With r²SCAN, we obtain for CaNiSi2 (space group R-3m) an absorption cross section per unit volume of a small sphere in water from 400 to 700 nm of 18 μm²/μm³ and an absorption cross section per unit volume of a small sphere in water from 700 to 1350 nm of 11 μm²/μm³.

Calculations on Ba2RhAu (space group Amm2) with r²SCAN yield an absorption cross section per unit volume of a small sphere in water from 400 to 700 nm of 20 μm²/μm³ and an absorption cross section per unit volume of a small sphere in water from 700 to 1350 nm of 5.7 μm²/μm³.

With r²SCAN, we obtain for Y2RhZn (space group P2_1/m) an absorption cross section per unit volume of a small sphere in water from 400 to 700 nm of 20 μm²/μm³ and an absorption cross section per unit volume of a small sphere in water from 700 to 1350 nm of 6.0 μm²/μm³.

Calculations on YPt3As (space group I4mm) with r²SCAN yield an absorption cross section per unit volume of a small sphere in water from 400 to 700 nm of 15 μm²/μm³ and an absorption cross section per unit volume of a small sphere in water from 700 to 1350 nm of 4.6 μm²/μm³.